Q: What does r2SCAN+rVV10 give for Sr₄Sb₂N (I4/mmm, no. 139)?
A: The Sr-4d N(EF) per eV per Sr atom is 0.16, the Sb-5s N(EF) per eV per Sb atom is 0.004, the Sb-5p N(EF) per eV per Sb atom is 0.79 and the N-2p N(EF) per eV per N atom is 1.16.

Task: estimate the r2SCAN+rVV10 result for Ba₆Ag₂Al (Fmmm, no. 69).
Answer: Ba-5d N(EF) per eV per Ba atom 0.93, Ag-4d N(EF) per eV per Ag atom 0.038 and Al-3p N(EF) per eV per Al atom 0.78

Task: estimate the r²SCAN result for La12RuIr6 (R-3).
Answer: La-5d N(EF) per eV per La atom 0.56, La-4f N(EF) per eV per La atom 0.044, Ru-4d N(EF) per eV per Ru atom 0.094 and Ir-5d N(EF) per eV per Ir atom 0.098

Q: What does r²SCAN give for TaVGe (Pnma, no. 62)?
A: The Ta-5d N(EF) per eV per Ta atom is 0.45, the V-3d N(EF) per eV per V atom is 0.57, the Ge-4s N(EF) per eV per Ge atom is 0.005 and the Ge-4p N(EF) per eV per Ge atom is 0.054.

Task: estimate the r2SCAN+rVV10 result for RbAg₄Cl₇ (Immm, no. 71).
Answer: Ag-4d N(EF) per eV per Ag atom 0.47 and Cl-3p N(EF) per eV per Cl atom 0.37

Q: What does r²SCAN give for Nb₃Se₅ (P1, no. 1)?
A: The Nb-4d N(EF) per eV per Nb atom is 0.20 and the Se-4p N(EF) per eV per Se atom is 0.030.

Q: What does r²SCAN give for Ca4Au3Al (Pmm2)?
A: The Ca-3d N(EF) per eV per Ca atom is 0.51, the Au-5d N(EF) per eV per Au atom is 0.051 and the Al-3p N(EF) per eV per Al atom is 1.05.

Task: estimate the r²SCAN result for LaCo₂Zn₂ (C2/m, no. 12).
Answer: La-5d N(EF) per eV per La atom 0.45, La-4f N(EF) per eV per La atom 0.083, Co-3d N(EF) per eV per Co atom 0.56 and Zn-3d N(EF) per eV per Zn atom 0.012

Task: estimate the r²SCAN result for Ba₃PtIn₃Sn₂ (P-62m, no. 189).
Answer: Ba-5d N(EF) per eV per Ba atom 0.44, Pt-5d N(EF) per eV per Pt atom 0.32, In-5s N(EF) per eV per In atom 0.12, In-5p N(EF) per eV per In atom 0.54, Sn-5s N(EF) per eV per Sn atom 0.031 and Sn-5p N(EF) per eV per Sn atom 0.52

Task: estimate the r²SCAN result for La₃Ni₄Sb₄ (Immm, no. 71).
Answer: La-5d N(EF) per eV per La atom 0.56, La-4f N(EF) per eV per La atom 0.058, Ni-3d N(EF) per eV per Ni atom 0.43, Sb-5s N(EF) per eV per Sb atom 0.011 and Sb-5p N(EF) per eV per Sb atom 0.19

Q: What does r²SCAN give for Mn₂RuSn (I-4m2, no. 119)?
A: The Mn-3d N(EF) per eV per Mn atom is 0.26, the Ru-4d N(EF) per eV per Ru atom is 0.50, the Sn-5s N(EF) per eV per Sn atom is 0.029 and the Sn-5p N(EF) per eV per Sn atom is 0.16.

Task: estimate the r²SCAN result for La₂ZrTiIr₂ (Ibam, no. 72).
Answer: La-5d N(EF) per eV per La atom 1.21, La-4f N(EF) per eV per La atom 0.11, Zr-4d N(EF) per eV per Zr atom 0.90, Ti-3d N(EF) per eV per Ti atom 1.04 and Ir-5d N(EF) per eV per Ir atom 0.29

Q: What does r²SCAN give for V2BC (Cmcm)?
A: The V-3d N(EF) per eV per V atom is 0.88, the B-2p N(EF) per eV per B atom is 0.061 and the C-2p N(EF) per eV per C atom is 0.11.

Task: estimate the r²SCAN result for Fe₄P₃ (C2/m, no. 12).
Answer: Fe-3d N(EF) per eV per Fe atom 0.48 and P-3p N(EF) per eV per P atom 0.10

Task: estimate the r²SCAN result for Sr₂MgNi₃Sn₄ (P-4m2, no. 115).
Answer: Sr-4d N(EF) per eV per Sr atom 0.41, Ni-3d N(EF) per eV per Ni atom 0.61, Sn-5s N(EF) per eV per Sn atom 0.034 and Sn-5p N(EF) per eV per Sn atom 0.48

Q: What does r²SCAN give for ThAu2In (Fm-3m)?
A: The Th-6d N(EF) per eV per Th atom is 0.50, the Th-5f N(EF) per eV per Th atom is 0.40, the Au-5d N(EF) per eV per Au atom is 0.065, the In-5s N(EF) per eV per In atom is 0.080 and the In-5p N(EF) per eV per In atom is 0.49.